Calculated properties

r²SCAN gives tetragonal MgInAlO4 (P4122) a field gradient Vzz (Mg) of 0.28 ×10²¹ V/m², a field gradient's asymmetry (Mg) of 0.26, a quadrupole coupling size (Mg) of 1.35 MHz, a highest NQR line (Mg) of 0.400 MHz, a field gradient Vzz (In) of -6.27 ×10²¹ V/m² and a field gradient's asymmetry (In) of 0.33.

HSE06 + SOC predicts that holes in InSb3S6 (P21/m) has a Seebeck coefficient at 600 K (doping 1e+18 per cm³) of 687 μV/K, a Seebeck coefficient at 600 K (doping 1e+19 per cm³) of 489 μV/K, a Seebeck coefficient at 600 K (doping 1e+20 per cm³) of 291 μV/K and a Seebeck coefficient at 600 K (doping 1e+21 per cm³) of 107 μV/K.

HSE predicts that orthorhombic GdCoPbSi2 (Aem2) has a calculated band gap of 0.00 eV.

r2SCAN+U predicts that Mn2Pd3O8 (C2/m) (at 600 K) has a frequency below which heat is carried (50%) of 64 cm-1 and a frequency below which heat is carried (90%) of 159 cm-1.

r2SCAN, quasi-harmonic to first order predicts that monoclinic V3Te4 (C2/m) has a mean linear thermal expansion at 300 K by r2SCAN of 16.4 10⁻⁶/K, a mean linear thermal expansion from 300 to 1000 K by r2SCAN of 17.1 10⁻⁶/K, a mean Grüneisen parameter at 300 K by r2SCAN of 1.68 and a thermal pressure coefficient at 300 K by r2SCAN of 2.76 MPa/K.

HSE predicts that a N atom occupying an O lattice site (NO) in orthorhombic Nb2O2(SO4)3 (Pna21) (Wyckoff position 4a (0.21, 0.47, 0.04)) has a transition level above valence band (0/-1) of 2.28 eV and a transition level below conduction band (0/-1) of 2.46 eV.

r²SCAN predicts that cubic Ba2AgIrO6 (Fm-3m) has a volume of 14.4 Å³/atom.

r2SCAN+rVV10 gives trigonal ordered W0.5Mo0.5SeS (P-3m1) a mean Bader basin volume (W) of 13.0 Å³, a mean Bader basin volume (Mo) of 13.4 Å³, a mean Bader basin volume (Se) of 23.2 Å³ and a mean Bader basin volume (S) of 21.5 Å³.

r²SCAN predicts that orthorhombic CaAuZn2Al (Imm2) has a reflectance (450 nm) of 55 %, a reflectance (550 nm) of 74 %, a reflectance (633 nm) of 74 % and a reflectance (650 nm) of 73 %.

r²SCAN gives Li47TcO24 (Pm) a net moment of 0.00 μB/atom.

r²SCAN predicts that rhombohedral Rb3B6O10Cl (R3m) has an energy above hull of 4 meV/atom, a cohesive energy of 6.00 eV/atom and a density of 3.12 g/cm³.

r²SCAN predicts that rhombohedral ZnInPS (R3m) has a hole mass (harmonic mean over directions) of 0.251 m_e, a shear modulus (Hill average) of 32.77 GPa, a Young's modulus (Hill average) of 84.95 GPa, an elastic constant C11 of 119.7 GPa and an elastic constant C12 of 46.63 GPa.

r2SCAN+rVV10 with HSE06 band edges predicts that a N atom occupying a Se lattice site (NSe) in tetragonal In2TeSe4 (I4/m) has a transition level above valence band (0/-1) of 0.79 eV and a transition level below conduction band (0/-1) of 1.26 eV.

r²SCAN gives Sc8SbTe3 (Pm) an electrons per atom (filled shells, Te 5s) of 1.7, a band centre from the Fermi level (filled shells, Te 5s) of -12.72 eV, an electrons per atom (filled shells, Te 5p) of 4.6 and a band centre from the Fermi level (filled shells, Te 5p) of -4.46 eV.

EAM (force field) gives tetragonal MoNi3Cu4 (P-4m2) a volume of 11.8 Å³/atom.

WC predicts that cubic Be3RuTi4 (Im-3m) (remark: doubtful: it includes the strain energy of another functional's geometry) has an energy of mixing from BeTi and RuTi in the Pm-3m structure of 43.05 meV/atom.

the RPA on the volume (on r2SCAN's orbitals) predicts that Rb3TlI4 (R-3m) has a volume by the RPA of 47.07 Å³ per atom.

r²SCAN gives D019 Ti3Ga a density of 5.48 g/cm³, an energy above competing phases of -1 meV/atom, a cohesive energy of 4.57 eV/atom and a states at Fermi level of 0.60 per eV per atom.

r²SCAN predicts that orthorhombic CsMg2P3O10 (Pbcn) has a shear modulus of 22.7 GPa, a Young's modulus of 59.9 GPa, a Poisson ratio of 0.32, a density of 3.04 g/cm³, a hydrostatic bulk modulus of 51.5 GPa and a universal anisotropy index of 0.90.

r2SCAN+rVV10 predicts that the (01-13) surface of KY2SbTe2 (P-3m1) has a surface energy of 0.52 J/m2.

r2SCAN+U gives the (110) surface of CrTiWO6 (P42nm) (ending in O (out of 3 O) over 2 O (out of 3 O) and Cr2Ti2W2O6) an outer atoms move out from slab middle (O) of 0.17 Å.

r2SCAN+rVV10 with HSE06 band edges predicts that Fm-3m Cu(111) on Cm ScAl3N4(010) [wurtzite (11-20)] (remark: this method failed a lab check: a barrier's change between two metals on one substrate) has an electron barrier of 2.47 eV and a hole barrier of 2.57 eV.

r²SCAN gives monoclinic Ba2Pt6ZnAs (C2/m) an energy of formation of -0.70 eV/atom.

r²SCAN predicts that hexagonal zirconium monophosphide (P63/mmc) has a plasma energy of 3.2 eV, a root mean square Fermi speed of 0.48 ×10⁶ m/s, a coupling weighted logarithmic mean phonon energy of 21 meV, a coupling weighted root mean square phonon energy of 27 meV, a lambda times mean square phonon energy of 180 meV² and a phonon energy below which half of lambda lies of 20 meV.